First-principles data

r2SCAN+rVV10 predicts that Ba2YS3 [P-3m1] has an avg. Bader vol. (Ba) of 26.8 Å³, an avg. Bader vol. (Y) of 16.2 Å³ and an avg. Bader vol. (S) of 32.1 Å³.